Computed values

Calculations on Tl2PmDyS4 [P2/m] with r2SCAN+rVV10 yield a mean electron mass of 1.00 m_e. With r2SCAN+rVV10, we obtain for LaAgMgTe3 [P2_1/m] a field gradient Vzz (Mg) of -0.35 ×10²¹ V/m², a field gradient's asymmetry (Mg) of 0.52, a quadrupole coupling size (Mg) of 1.69 MHz and a highest NQR line (Mg) of 0.484 MHz. With r2SCAN meta-GGA, we obtain for Y2RhPtAl4 [Amm2] a permittivity at 633 nm (ε1) of -2.8 and a permittivity at 633 nm (ε2) of 19. Calculations on Fr2AgAuCl6 [I4/mmm] with r2SCAN+rVV10 yield a mean Bader charge (Fr) of 0.89 e, a mean Bader charge (Ag) of 0.68 e, a mean Bader charge (Au) of 0.78 e and a mean Bader charge (Cl) of -0.54 e. With r2SCAN+SOC, we obtain for conduction electrons in LaScMoO6 [P312] a highest power factor over relaxation time (300 K) of 7.5 ×10¹⁰ W/(m K² s), a highest power factor over relaxation time (600 K) of 14 ×10¹⁰ W/(m K² s) and a highest power factor over relaxation time (900 K) of 15 ×10¹⁰ W/(m K² s). With r2SCAN meta-GGA, we obtain for La3Mg2Al [P4/mmm] a shear modulus of 21.5 GPa, a Young's modulus of 54.1 GPa, a Poisson ratio of 0.26, a density of 4.50 g/cm³, a hydrostatic bulk modulus of 37.1 GPa and a universal anisotropy index of 2.7. With DFT-LDA, we obtain for SrAu2CuGe [Imm2] a density of states within about 0.2 eV of the Fermi level of 0.406 states/eV per atom. With HSE06 hybrid DFT, we obtain for Sr2InIrO6 [Fm-3m] a theoretical least direct gap of 1.32 eV. With r2SCAN+rVV10, we obtain for BaPb2P2 [R-3m] an energy of formation of -0.64 eV/atom. With DFT (PBEsol), we obtain for Cd2Zn3S2Se3 [R3m] ((11-20) biaxial strain, ε = -1%) (remark: without LO-TO splitting) a top optical phonon of 327 cm-1. Calculations on Cu(111) on B-ended NbB2(0001) (aluminium diboride structure) with r2SCAN+rVV10 yield a work of separation of 3.41 J/m², a work of adhesion (at most twice the metal's surface energy) of 3.41 J/m², a contact angle of 33 degrees and a spacing of 1.82 Å. With PBEsol+DMFT, we obtain for Hf3Pd2In3 [P-62m] a largest lasting moment of a d shell in the paramagnet of 0.030 μB, a largest instantaneous moment of a d shell of 0.834 μB and a mass enhancement of the quasiparticles of 1.006. With HSE12s, we obtain for MoRuAu [I4mm] a density of states within about 0.2 eV of the Fermi level of 0.765 states/eV per atom and a mean Fermi velocity of 3.032 10⁵ m/s. With r2SCAN meta-GGA, we obtain for Au2ZnAl2 [Pmmn] a nearest neighbours (Au–Al) of 2.58 Å and a nearest neighbours (Au–Zn) of 2.61 Å. With LAK, we obtain for PdPt2TeS5 [Cm] (remark: doubtful: it includes the strain energy of another functional's geometry) an energy of mixing from Pt3TeS5 and Pd3TeS5 in the Cm structure of -13.48 meV/atom. Calculations on a F substitutional on O (F_O) in BiMgVO5 [P2_1/c] (4e Wyckoff site, (x, y, z) = (0.24, 0.03, 0.98)) with r2SCAN with HSE06 band edges (remark: further charges may be stable) yield a unpaired electrons (charge +1) of 0.00 and a unpaired electrons (charge 0) of 1. Calculations on the O vacancy (V_O) in CaB5O8(OH)·H2O [P2_1/c] (4e Wyckoff site, (x, y, z) = (0.39, 0.67, 0.28)) with HSE06 hybrid DFT yield a transition level above valence band (+2/0) of 1.82 eV and a transition level below conduction band (+2/0) of 5.51 eV. With r2SCAN+rVV10, we obtain for Ba4SbSe2 [I4_1/amd] a net moment of 0.13 μB/atom. Calculations on holes in the valence band of InAlS3 [Cmc2_1] with HSE06+SOC yield a highest power factor over relaxation time (300 K) of 20 ×10¹⁰ W/(m K² s), a highest power factor over relaxation time (600 K) of 40 ×10¹⁰ W/(m K² s) and a highest power factor over relaxation time (900 K) of 55 ×10¹⁰ W/(m K² s). With MACE-MPA-0+D3(BJ) (machine-learned potential), we obtain for AsS2 [C2/m] a volume of 22.3 Å³/atom. With r2SCAN+rVV10, we obtain for LaAg3Sb2 [I4/mmm] a net moment of 0.00 μB/atom. Calculations on Ti6RuAl [C2/m] with r2SCAN meta-GGA yield an interband ε2 (3 eV) of 17 and an interband ε2 (5 eV) of 9.2. With r2SCAN meta-GGA, we obtain for Sc3ZrB8 [P6/mmm] a mean Bader charge (Sc) of 1.60 e, a mean Bader charge (Zr) of 1.66 e and a mean Bader charge (B) of -0.81 e. Calculations on Ca4PdAu2 [R-3m] with r2SCAN meta-GGA yield a states at the Fermi level of 0.62 per eV per atom.